Calculated properties

Compound  Symmetry  Case  Method  Result
rhombohedral LiBa3NbO6  R-3c  -  r2SCAN  modulus of the barium nuclear quadrupole coupling e²Qq/h 62.6 MHz; frequency of the uppermost Ba NQR line 35.2 MHz; V_zz(Nb) -1.66 ×10²¹ V/m²; EFG asymmetry parameter η at the Nb site 0.00; modulus of the niobium nuclear quadrupole coupling e²Qq/h 12.8 MHz; frequency of the uppermost Nb NQR line 2.14 MHz
tetragonal MoIr5Ga4  P4/mmm  -  r2SCAN  volume per atom 14 Å³ per atom
monoclinic Ga4SnTe7  Pc  -  r²SCAN+rVV10  volume per atom 33 Å³ per atom
orthorhombic TlNiGaO4  Imma  -  HSE06  largest magnitude of the magnetisation integrated over one Ni-centred atomic sphere 1.72 Bohr magnetons
tetragonal CrThN2  P4/mmm  -  r2SCAN  absolute value of the spin moment μ_S at the Cr site (SOC included) 2.09 Bohr magnetons
2H-MoSe2  P63/mmc  Br on Se's site  HSE06  photoluminescence linewidth at 300 K for recombination of a valence-band hole with the defect in charge state 0 0.21 eV
tetragonal ordered Zr1.5Ti0.5Cu  P4/mmm  -  r2SCAN  Im ε_inter at ħω = 3 eV 13; Im ε_inter at ħω = 5 eV 9.4
tetragonal HfBi  P4/nmm  -  r²SCAN+rVV10  volume per atom 26 Å³ per atom
tetragonal TiMo5Ge2  P-4m2  neutral Ge-on-Mo antisite (GeMo) (next to 2 Ti), 32-atom cell, from the pure elements  r2SCAN  ΔE_f 1.8 eV
antiferroelectric PbZrO3(100) on a cubic InSb(110) substrate  -  -  r²SCAN+rVV10  work of separation 0.361 J/m2; minimum interfacial distance 2.21 Å; interface dipole -0.228 eV
HfTe5  Cmcm  at 600 K  r²SCAN+rVV10  cubic anharmonicity of the forces at classical thermal amplitudes as a percentage of the harmonic term 27; 4ph percentage of the scattering rate of heat-carrying modes 17; wave-like tunneling share of κ_L in percent 8
Sb2S3  C2/m  -  r²SCAN+rVV10 shifted to the HSE06 gap  theoretical onset–gap separation (E_onset − E_gap) 0.14 eV; threshold energy for direct absorption of 10 per micrometer 2.43 eV; α_direct at λ = 589 nm 3.8 per μm; theoretical maximum power conversion efficiency of a 0.5 μm thick solar cell from direct absorption 25.9 %